SrRh₂Ga₃ [No. 191] | DFT (r2SCAN) | distance to the convex hull 108 meV/atom | cohesive energy 4.16 eV atom⁻¹ | density of states at the Fermi level 0.51 per eV per atom | bare electronic specific heat coefficient γ 7.26 mJ/(mol K²) | density ρ 7.65 g/cm3
LaCuGaAl₂ [No. 44] | DFT (r2SCAN) | distance to the convex hull 33 meV/atom | cohesive energy 4.10 eV atom⁻¹ | density of states at the Fermi level 0.28 per eV per atom | bare electronic specific heat coefficient γ 3.30 mJ/(mol K²) | density ρ 5.59 g/cm3
MgIrIn2 [Cmcm] | DFT (r2SCAN) | distance to the convex hull 17 meV/atom | cohesive energy 3.73 eV atom⁻¹ | density of states at the Fermi level 0.34 per eV per atom | bare electronic specific heat coefficient γ 3.20 mJ/(mol K²) | density ρ 9.14 g/cm3 | energy of formation including the spin-orbit interaction -0.310 eV atom⁻¹
Y₂FeCo₂ [No. 71] | DFT (r2SCAN) | distance to the convex hull 56 meV/atom | cohesive energy 4.55 eV atom⁻¹ | density of states at the Fermi level 0.65 per eV per atom | bare electronic specific heat coefficient γ 7.65 mJ/(mol K²) | density ρ 6.46 g/cm3
Y₂Ni₂Al [No. 15] | DFT (r2SCAN) | distance to the convex hull 0.0 meV/atom | cohesive energy 4.75 eV atom⁻¹ | density of states at the Fermi level 0.76 per eV per atom | bare electronic specific heat coefficient γ 9.00 mJ/(mol K²) | density ρ 5.72 g/cm3
CaMg₂Cu₄ [No. 140] | DFT (r2SCAN) | distance to the convex hull 51 meV/atom | cohesive energy 3.09 eV atom⁻¹ | density of states at the Fermi level 0.41 per eV per atom | bare electronic specific heat coefficient γ 6.79 mJ/(mol K²) | density ρ 4.72 g/cm3
TiV2Cr [P4/mmm] | DFT (r2SCAN) | distance to the convex hull 82 meV/atom | cohesive energy 4.31 eV atom⁻¹ | density of states at the Fermi level 1.18 per eV per atom | bare electronic specific heat coefficient γ 11.08 mJ/(mol K²) | density ρ 5.88 g/cm3
Sc₂N [No. 141] | DFT (r2SCAN) | distance to the convex hull 68 meV/atom | cohesive energy 5.68 eV atom⁻¹ | density of states at the Fermi level 0.48 per eV per atom | bare electronic specific heat coefficient γ 3.36 mJ/(mol K²) | density ρ 3.60 g/cm3
Mn2Pd3Au6 [C2/m] | DFT (r2SCAN) | distance to the convex hull 12 meV/atom | cohesive energy 3.85 eV atom⁻¹ | density of states at the Fermi level 0.33 per eV per atom | bare electronic specific heat coefficient γ 8.5 mJ/(mol K²) | density ρ 14.9 g/cm3 | energy of formation including the spin-orbit interaction -0.290 eV atom⁻¹
molybdenum(IV) oxybromide (MoOBr2) [No. 71] | r2SCAN+U+rVV10 | distance to the convex hull 63 meV/atom | density of states at the Fermi level 0.11 per eV per atom | bare electronic specific heat coefficient γ 1.04 mJ/(mol K²) | density ρ 4.98 g/cm3
Sr₃La₃ScTe₈ [No. 166] | r2SCAN+rVV10 | distance to the convex hull 57 meV/atom | cohesive energy 4.67 eV atom⁻¹ | density of states at the Fermi level 0.38 per eV per atom | bare electronic specific heat coefficient γ 13.2 mJ/(mol K²) | density ρ 5.30 g/cm3 | energy of formation including the spin-orbit interaction -1.809 eV atom⁻¹
Lu₃Be₂Si₄ [No. 12] | DFT (r2SCAN) | distance to the convex hull 0.0 meV/atom | cohesive energy 5.04 eV atom⁻¹ | density of states at the Fermi level 0.23 per eV per atom | bare electronic specific heat coefficient γ 4.95 mJ/(mol K²) | density ρ 7.33 g/cm3
Ag4Au4In [I4/mmm] | DFT (r2SCAN) | distance to the convex hull 20 meV/atom | cohesive energy 3.16 eV atom⁻¹ | density of states at the Fermi level 0.28 per eV per atom | bare electronic specific heat coefficient γ 5.85 mJ/(mol K²) | density ρ 13.81 g/cm3 | energy of formation including the spin-orbit interaction -0.097 eV atom⁻¹
MnAm₆Si₂S₁₄ [No. 143] | DFT (r2SCAN) | distance to the convex hull 0.0 meV/atom | cohesive energy 4.57 eV atom⁻¹ | density of states at the Fermi level 0.59 per eV per atom | bare electronic specific heat coefficient γ 32.0 mJ/(mol K²) | density ρ 6.65 g/cm3 | energy of formation including the spin-orbit interaction -1.658 eV atom⁻¹
Ba₂Sr₃Au₄ [No. 14] | DFT (r2SCAN) | distance to the convex hull 0.0 meV/atom | cohesive energy 3.32 eV atom⁻¹ | density of states at the Fermi level 0.58 per eV per atom | bare electronic specific heat coefficient γ 12.33 mJ/(mol K²) | density ρ 7.44 g/cm3 | energy of formation including the spin-orbit interaction -0.751 eV atom⁻¹
Ba₂Cu₄Sb₃As [No. 115] | DFT (r2SCAN) | distance to the convex hull 16 meV/atom | cohesive energy 3.57 eV atom⁻¹ | density of states at the Fermi level 0.34 per eV per atom | bare electronic specific heat coefficient γ 8.1 mJ/(mol K²) | density ρ 7.07 g/cm3 | energy of formation including the spin-orbit interaction -0.551 eV atom⁻¹
NiIrGa [No. 12] | DFT (r2SCAN) | distance to the convex hull 17 meV/atom | cohesive energy 5.18 eV atom⁻¹ | density of states at the Fermi level 0.45 per eV per atom | bare electronic specific heat coefficient γ 3.18 mJ/(mol K²) | density ρ 13.77 g/cm3 | energy of formation including the spin-orbit interaction -0.297 eV atom⁻¹
Hf₃Se [No. 82] | DFT (r2SCAN) | distance to the convex hull 77 meV/atom | cohesive energy 6.03 eV atom⁻¹ | density of states at the Fermi level 0.61 per eV per atom | bare electronic specific heat coefficient γ 5.80 mJ/(mol K²) | density ρ 12.78 g/cm3 | energy of formation including the spin-orbit interaction -0.623 eV atom⁻¹
Sc₂MgAg [No. 225] | DFT (r2SCAN) | distance to the convex hull 45 meV/atom | cohesive energy 3.27 eV atom⁻¹ | density of states at the Fermi level 0.82 per eV per atom | bare electronic specific heat coefficient γ 7.76 mJ/(mol K²) | density ρ 4.33 g/cm3
NaCdBi [No. 186] | r2SCAN+rVV10 | distance to the convex hull 0.0 meV/atom | cohesive energy 2.00 eV atom⁻¹ | density of states at the Fermi level 0.014 per eV per atom | bare electronic specific heat coefficient γ 0.09 mJ/(mol K²) | density ρ 6.94 g/cm3 | energy of formation including the spin-orbit interaction -0.320 eV atom⁻¹
bismuth (Bi) [No. 63] | r2SCAN+rVV10 | distance to the convex hull 75 meV/atom | cohesive energy 2.47 eV atom⁻¹ | density of states at the Fermi level 0.37 per eV per atom | bare electronic specific heat coefficient γ 0.86 mJ/(mol K²) | density ρ 10.31 g/cm3 | energy of formation including the spin-orbit interaction 0.081 eV atom⁻¹; vs measured: Bi (R-3m): cohesive energy = 47.8 kcal/mol (enthalpy of sublimation), Sommerfeld coefficient = 0.008 mJ/(mol K²); Bi (native bismuth, R-3m): density = 9.8 g/cm³
SrPt₂CuGa [No. 119] | DFT (r2SCAN) | distance to the convex hull 81 meV/atom | cohesive energy 4.65 eV atom⁻¹ | density of states at the Fermi level 0.40 per eV per atom | bare electronic specific heat coefficient γ 4.75 mJ/(mol K²) | density ρ 10.48 g/cm3 | energy of formation including the spin-orbit interaction -0.649 eV atom⁻¹
Sr₂PdAg₃In₄ [No. 115] | DFT (r2SCAN) | distance to the convex hull 53 meV/atom | cohesive energy 3.00 eV atom⁻¹ | density of states at the Fermi level 0.51 per eV per atom | bare electronic specific heat coefficient γ 12.0 mJ/(mol K²) | density ρ 7.06 g/cm3
Sc₃Ti₂Zn₃ [No. 71] | DFT (r2SCAN) | distance to the convex hull 60 meV/atom | cohesive energy 3.48 eV atom⁻¹ | density of states at the Fermi level 0.83 per eV per atom | bare electronic specific heat coefficient γ 15.68 mJ/(mol K²) | density ρ 4.84 g/cm3
Ti₃NiIr₂In₂Al [No. 38] | DFT (r2SCAN) | distance to the convex hull 31 meV/atom | cohesive energy 5.26 eV atom⁻¹ | density of states at the Fermi level 0.20 per eV per atom | bare electronic specific heat coefficient γ 4.14 mJ/(mol K²) | density ρ 9.79 g/cm3 | energy of formation including the spin-orbit interaction -0.664 eV atom⁻¹
SbTeSe₃ [No. 11] | r2SCAN+rVV10 | distance to the convex hull 109 meV/atom | cohesive energy 2.72 eV atom⁻¹ | density of states at the Fermi level 0.39 per eV per atom | bare electronic specific heat coefficient γ 4.60 mJ/(mol K²) | density ρ 5.42 g/cm3 | energy of formation including the spin-orbit interaction -0.039 eV atom⁻¹
BaAgSn2Se6 [C2/c] | r2SCAN+rVV10 | distance to the convex hull 100 meV/atom | cohesive energy 3.55 eV atom⁻¹ | density of states at the Fermi level 0.30 per eV per atom | bare electronic specific heat coefficient γ 7.0 mJ/(mol K²) | density ρ 5.43 g/cm3 | energy of formation including the spin-orbit interaction -0.698 eV atom⁻¹
SrCu₄AsP₂ [No. 123] | DFT (r2SCAN) | distance to the convex hull 29 meV/atom | cohesive energy 3.79 eV atom⁻¹ | density of states at the Fermi level 0.30 per eV per atom | bare electronic specific heat coefficient γ 5.76 mJ/(mol K²) | density ρ 6.22 g/cm3
SrTiNiP₂ [No. 119] | DFT (r2SCAN) | distance to the convex hull 46 meV/atom | cohesive energy 4.71 eV atom⁻¹ | density of states at the Fermi level 0.10 per eV per atom | bare electronic specific heat coefficient γ 1.15 mJ/(mol K²) | density ρ 4.53 g/cm3
Ti₂Au₂In [No. 127] | DFT (r2SCAN) | distance to the convex hull 41 meV/atom | cohesive energy 4.10 eV atom⁻¹ | density of states at the Fermi level 0.38 per eV per atom | bare electronic specific heat coefficient γ 4.45 mJ/(mol K²) | density ρ 10.94 g/cm3 | energy of formation including the spin-orbit interaction -0.416 eV atom⁻¹
La₇Ni₁₆ [No. 121] | DFT (r2SCAN) | distance to the convex hull 0.0 meV/atom | cohesive energy 4.71 eV atom⁻¹ | density of states at the Fermi level 0.56 per eV per atom | bare electronic specific heat coefficient γ 30.4 mJ/(mol K²) | density ρ 8.36 g/cm3
UIr₂Si₂ [No. 139] | DFT (r2SCAN) | distance to the convex hull 0.0 meV/atom | cohesive energy 6.79 eV atom⁻¹ | density of states at the Fermi level 0.38 per eV per atom | bare electronic specific heat coefficient γ 4.45 mJ/(mol K²) | density ρ 13.64 g/cm3 | energy of formation including the spin-orbit interaction -0.974 eV atom⁻¹; vs measured: UIr2Si2 (CaBe2Ge2 type, P4/nmm): Sommerfeld coefficient = 105 mJ/(mol K²)